DFT results

| compound | space group | functional | result |
|---|---|---|---|
| C<sub>12</sub>H<sub>10</sub>CoN<sub>2</sub>O<sub>6</sub> | C2/c, No. 15 | r2SCAN+rVV10 | electric field gradient V<sub>zz</sub> at N -7.14 ×10²¹ V/m²; η of the EFG at N 0.08; N quadrupolar coupling constant C<sub>Q</sub> (absolute value) 3.53 MHz; maximum nitrogen nuclear quadrupole resonance (NQR) frequency 2.72 MHz; electric field gradient V<sub>zz</sub> at Co 11.0 ×10²¹ V/m²; η of the EFG at Co 0.64 |
| MgSn<sub>3</sub>Br<sub>8</sub> | C222, No. 21 | r2SCAN+rVV10 | electric field gradient V<sub>zz</sub> at Mg -0.114 ×10²¹ V/m²; η of the EFG at Mg 0.09; Mg quadrupolar coupling constant C<sub>Q</sub> (absolute value) 0.547 MHz; maximum magnesium nuclear quadrupole resonance (NQR) frequency 0.164 MHz |
| C<sub>10</sub>H<sub>8</sub>ClNO | P-1, No. 2 | r2SCAN+rVV10 | electric field gradient V<sub>zz</sub> at O 16.7 ×10²¹ V/m²; η of the EFG at O 0.98; O quadrupolar coupling constant C<sub>Q</sub> (absolute value) 10.3 MHz; maximum oxygen nuclear quadrupole resonance (NQR) frequency 2.74 MHz; electric field gradient V<sub>zz</sub> at N -8.22 ×10²¹ V/m²; η of the EFG at N 0.02 |
| Rb<sub>3</sub>Ru<sub>2</sub>Br<sub>9</sub> | P6<sub>3</sub>/mmc, No. 194 | r2SCAN+rVV10 | electric field gradient V<sub>zz</sub> at Ru 16.6 ×10²¹ V/m²; η of the EFG at Ru 0.00; Ru quadrupolar coupling constant C<sub>Q</sub> (absolute value) 185 MHz; maximum ruthenium nuclear quadrupole resonance (NQR) frequency 55.5 MHz |
| Bi<sub>3</sub>InS<sub>6</sub> | P2<sub>1</sub>/m, No. 11 | r2SCAN+rVV10 | electric field gradient V<sub>zz</sub> at In -11.3 ×10²¹ V/m²; η of the EFG at In 0.24; In quadrupolar coupling constant C<sub>Q</sub> (absolute value) 211 MHz; maximum indium nuclear quadrupole resonance (NQR) frequency 35.0 MHz |
| CoPa<sub>2</sub>ZrS<sub>5</sub> | Cmc2<sub>1</sub>, No. 36 | r2SCAN | electric field gradient V<sub>zz</sub> at Co 3.66 ×10²¹ V/m²; η of the EFG at Co 0.15; Co quadrupolar coupling constant C<sub>Q</sub> (absolute value) 37.2 MHz; maximum cobalt nuclear quadrupole resonance (NQR) frequency 7.95 MHz; electric field gradient V<sub>zz</sub> at Zr 2.73 ×10²¹ V/m²; η of the EFG at Zr 0.02 |
| Mg<sub>5</sub>Pd<sub>4</sub>Ag | P4/mmm, No. 123 | r2SCAN | electric field gradient V<sub>zz</sub> at Ag 1.30 ×10²¹ V/m²; η of the EFG at Ag 0.00 |
| Y<sub>5</sub>SbS<sub>4</sub> | Immm, No. 71 | r2SCAN | electric field gradient V<sub>zz</sub> at Sb -3.94 ×10²¹ V/m²; η of the EFG at Sb 0.50; Sb quadrupolar coupling constant C<sub>Q</sub> (absolute value) 51.7 MHz; maximum antimony nuclear quadrupole resonance (NQR) frequency 14.9 MHz |
| LaCF | C2/m, No. 12 | r2SCAN | electric field gradient V<sub>zz</sub> at La -6.57 ×10²¹ V/m²; η of the EFG at La 0.47; La quadrupolar coupling constant C<sub>Q</sub> (absolute value) 32.7 MHz; maximum lanthanum nuclear quadrupole resonance (NQR) frequency 6.85 MHz; electric field gradient V<sub>zz</sub> at C -4.62 ×10²¹ V/m²; η of the EFG at C 0.00 |
| BaScF5 | C2/c | r2SCAN | electric field gradient V<sub>zz</sub> at Ba -4.05 ×10²¹ V/m²; η of the EFG at Ba 0.03; Ba quadrupolar coupling constant C<sub>Q</sub> (absolute value) 23.1 MHz; maximum barium nuclear quadrupole resonance (NQR) frequency 11.6 MHz; electric field gradient V<sub>zz</sub> at Sc 3.91 ×10²¹ V/m²; η of the EFG at Sc 0.92 |
| Sr5GaSi2 | I4/mcm | r2SCAN | electric field gradient V<sub>zz</sub> at Ga -6.74 ×10²¹ V/m²; η of the EFG at Ga 0.00; Ga quadrupolar coupling constant C<sub>Q</sub> (absolute value) 27.9 MHz; maximum gallium nuclear quadrupole resonance (NQR) frequency 13.9 MHz; electric field gradient V<sub>zz</sub> at Si 2.46 ×10²¹ V/m²; η of the EFG at Si 0.62 |
| Cr<sub>2</sub>NiRh<sub>9</sub> | P4/mmm, No. 123 | r2SCAN | electric field gradient V<sub>zz</sub> at Cr -0.24 ×10²¹ V/m²; η of the EFG at Cr 0.00; Cr quadrupolar coupling constant C<sub>Q</sub> (absolute value) 0.859 MHz; maximum chromium nuclear quadrupole resonance (NQR) frequency 0.429 MHz; electric field gradient V<sub>zz</sub> at Ni -0.47 ×10²¹ V/m²; η of the EFG at Ni 0.00 |
| Ca<sub>2</sub>CuO<sub>2</sub>Br<sub>2</sub> | I4/mmm, No. 139 | r2SCAN+U+rVV10 | electric field gradient V<sub>zz</sub> at Ca 0.74 ×10²¹ V/m²; η of the EFG at Ca 0.00; Ca quadrupolar coupling constant C<sub>Q</sub> (absolute value) 0.734 MHz; maximum calcium nuclear quadrupole resonance (NQR) frequency 0.157 MHz; electric field gradient V<sub>zz</sub> at Cu -8.98 ×10²¹ V/m²; η of the EFG at Cu 0.00 |
| Mg<sub>2</sub>CrPd<sub>8</sub> | C2/m, No. 12 | r2SCAN | electric field gradient V<sub>zz</sub> at Mg -0.39 ×10²¹ V/m²; η of the EFG at Mg 0.09; Mg quadrupolar coupling constant C<sub>Q</sub> (absolute value) 1.89 MHz; maximum magnesium nuclear quadrupole resonance (NQR) frequency 0.566 MHz |
| Rb<sub>3</sub>AgI<sub>2</sub> | I4/mmm, No. 139 | r2SCAN+rVV10 | electric field gradient V<sub>zz</sub> at Ag 0.24 ×10²¹ V/m²; η of the EFG at Ag 0.00; electric field gradient V<sub>zz</sub> at I 0.43 ×10²¹ V/m²; η of the EFG at I 0.00; I quadrupolar coupling constant C<sub>Q</sub> (absolute value) 7.23 MHz; maximum iodine nuclear quadrupole resonance (NQR) frequency 2.17 MHz |
| CrTaNbO<sub>6</sub> | P4<sub>2</sub>nm, No. 102 | r2SCAN+U | electric field gradient V<sub>zz</sub> at Cr -3.47 ×10²¹ V/m²; η of the EFG at Cr 0.13; Cr quadrupolar coupling constant C<sub>Q</sub> (absolute value) 12.6 MHz; maximum chromium nuclear quadrupole resonance (NQR) frequency 6.32 MHz; electric field gradient V<sub>zz</sub> at Ta 8.37 ×10²¹ V/m²; η of the EFG at Ta 0.02 |
| LiIn<sub>2</sub>PaSe<sub>4</sub> | P2/m, No. 10 | r2SCAN+rVV10 | electric field gradient V<sub>zz</sub> at Li -0.009 ×10²¹ V/m²; η of the EFG at Li 0.59; Li quadrupolar coupling constant C<sub>Q</sub> (absolute value) 0.0087 MHz; maximum lithium nuclear quadrupole resonance (NQR) frequency 0.0046 MHz |
| Yb3SbIBr2 | P4/mmm | r2SCAN+rVV10 | electric field gradient V<sub>zz</sub> at Sb -2.68 ×10²¹ V/m²; η of the EFG at Sb 0.00; Sb quadrupolar coupling constant C<sub>Q</sub> (absolute value) 35.1 MHz; maximum antimony nuclear quadrupole resonance (NQR) frequency 10.5 MHz; electric field gradient V<sub>zz</sub> at I -15.6 ×10²¹ V/m²; η of the EFG at I 0.00 |
| Sr<sub>2</sub>RhO<sub>3</sub> | Immm, No. 71 | r2SCAN | electric field gradient V<sub>zz</sub> at Sr 0.80 ×10²¹ V/m²; η of the EFG at Sr 0.79; Sr quadrupolar coupling constant C<sub>Q</sub> (absolute value) 5.91 MHz; maximum strontium nuclear quadrupole resonance (NQR) frequency 0.933 MHz; electric field gradient V<sub>zz</sub> at Rh -9.94 ×10²¹ V/m²; η of the EFG at Rh 0.92 |
| Y4ZnSeS2 | P2/m | r2SCAN | electric field gradient V<sub>zz</sub> at Zn 5.00 ×10²¹ V/m²; η of the EFG at Zn 0.24; Zn quadrupolar coupling constant C<sub>Q</sub> (absolute value) 14.8 MHz; maximum zinc nuclear quadrupole resonance (NQR) frequency 4.38 MHz; electric field gradient V<sub>zz</sub> at Se 3.70 ×10²¹ V/m²; η of the EFG at Se 0.59 |
| Gd2Be2GeSi | P-6m2 | r2SCAN | electric field gradient V<sub>zz</sub> at Gd 0.75 ×10²¹ V/m²; η of the EFG at Gd 0.00; Gd quadrupolar coupling constant C<sub>Q</sub> (absolute value) 23.0 MHz; maximum gadolinium nuclear quadrupole resonance (NQR) frequency 11.5 MHz; electric field gradient V<sub>zz</sub> at Ge 2.11 ×10²¹ V/m²; η of the EFG at Ge 0.00 |
| Pb<sub>3</sub>O<sub>2</sub>(SO<sub>4</sub>) | Cmcm, No. 63 | r2SCAN+rVV10 | electric field gradient V<sub>zz</sub> at S 1.97 ×10²¹ V/m²; η of the EFG at S 0.94; S quadrupolar coupling constant C<sub>Q</sub> (absolute value) 3.30 MHz; maximum sulfur nuclear quadrupole resonance (NQR) frequency 1.88 MHz |
| Y<sub>2</sub>Pt<sub>4</sub>Ga<sub>3</sub> | Cmce, No. 64 | r2SCAN | electric field gradient V<sub>zz</sub> at Y 3.36 ×10²¹ V/m²; η of the EFG at Y 0.17 |
| FrAmF<sub>6</sub> | R-3, No. 148 | r2SCAN | electric field gradient V<sub>zz</sub> at Fr 12.8 ×10²¹ V/m²; η of the EFG at Fr 0.00; electric field gradient V<sub>zz</sub> at F 9.42 ×10²¹ V/m²; η of the EFG at F 0.11 |
| Sr<sub>2</sub>VS<sub>4</sub> | Pnn2, No. 34 | r2SCAN+rVV10 | electric field gradient V<sub>zz</sub> at V 6.64 ×10²¹ V/m²; η of the EFG at V 0.25; V quadrupolar coupling constant C<sub>Q</sub> (absolute value) 8.35 MHz; maximum vanadium nuclear quadrupole resonance (NQR) frequency 1.78 MHz |
| SrLa<sub>2</sub>GaN | P4/mmm, No. 123 | r2SCAN+rVV10 | electric field gradient V<sub>zz</sub> at N 1.47 ×10²¹ V/m²; η of the EFG at N 0.00; N quadrupolar coupling constant C<sub>Q</sub> (absolute value) 0.726 MHz; maximum nitrogen nuclear quadrupole resonance (NQR) frequency 0.545 MHz |
| VMoN<sub>2</sub> | P6<sub>3</sub>/mmc, No. 194 | r2SCAN | electric field gradient V<sub>zz</sub> at V -1.49 ×10²¹ V/m²; η of the EFG at V 0.40; V quadrupolar coupling constant C<sub>Q</sub> (absolute value) 1.87 MHz; maximum vanadium nuclear quadrupole resonance (NQR) frequency 0.394 MHz; electric field gradient V<sub>zz</sub> at Mo -0.32 ×10²¹ V/m²; η of the EFG at Mo 0.89 |
| InSeBr | P2<sub>1</sub>/c, No. 14 | r2SCAN+rVV10 | electric field gradient V<sub>zz</sub> at Br -9.53 ×10²¹ V/m²; η of the EFG at Br 0.63; Br quadrupolar coupling constant C<sub>Q</sub> (absolute value) 71.1 MHz; maximum bromine nuclear quadrupole resonance (NQR) frequency 37.8 MHz |
| SrAgScTe<sub>3</sub> | Pnma, No. 62 | r2SCAN+rVV10 | electric field gradient V<sub>zz</sub> at Ag 1.02 ×10²¹ V/m²; η of the EFG at Ag 0.08; electric field gradient V<sub>zz</sub> at Sr 2.46 ×10²¹ V/m²; η of the EFG at Sr 0.81; Sr quadrupolar coupling constant C<sub>Q</sub> (absolute value) 18.2 MHz; maximum strontium nuclear quadrupole resonance (NQR) frequency 2.86 MHz |
| CrRh<sub>5</sub>Zn<sub>2</sub> | I4/mmm, No. 139 | r2SCAN | electric field gradient V<sub>zz</sub> at Cr -2.02 ×10²¹ V/m²; η of the EFG at Cr 0.00; Cr quadrupolar coupling constant C<sub>Q</sub> (absolute value) 7.33 MHz; maximum chromium nuclear quadrupole resonance (NQR) frequency 3.66 MHz; electric field gradient V<sub>zz</sub> at Zn -1.40 ×10²¹ V/m²; η of the EFG at Zn 0.00 |
| RuSe2 | Pa-3 | r2SCAN | electric field gradient V<sub>zz</sub> at Ru -5.68 ×10²¹ V/m²; η of the EFG at Ru 0.00; Ru quadrupolar coupling constant C<sub>Q</sub> (absolute value) 63.2 MHz; maximum ruthenium nuclear quadrupole resonance (NQR) frequency 19.0 MHz; electric field gradient V<sub>zz</sub> at Se 29.1 ×10²¹ V/m²; η of the EFG at Se 0.00 |
| SrLaAuTe<sub>3</sub> | Pnma, No. 62 | r2SCAN+rVV10 | electric field gradient V<sub>zz</sub> at Sr 2.47 ×10²¹ V/m²; η of the EFG at Sr 0.76; Sr quadrupolar coupling constant C<sub>Q</sub> (absolute value) 18.2 MHz; maximum strontium nuclear quadrupole resonance (NQR) frequency 2.89 MHz; electric field gradient V<sub>zz</sub> at La 3.46 ×10²¹ V/m²; η of the EFG at La 0.73 |